First-principles data

MnCdCaF6 [P42nm] by r2SCAN+U => convex hull distance ΔE_hull 47 meV per atom, density 4.03 g/cm^3
Hg2P2O7·2H2O [P-1], Hg_i defect by DFT-HSE06 (remark: further charges may be stable) => charge-state transition level (0/2+) referenced to the VBM 2.10 eV, charge-state transition level (0/2+) under the CBM 1.67 eV
Cu4Ag3Pt [Pmm2], +1.5% biaxial strain parallel to (100) by EAM (force field) => strain energy 1.384 meV per atom, avg. in-plane stress (+ = tension) 0.942 GPa
RbMgAs [P4/nmm] by DFT (LDA) => orientationally averaged effective hole mass (harmonic average) 0.574 m0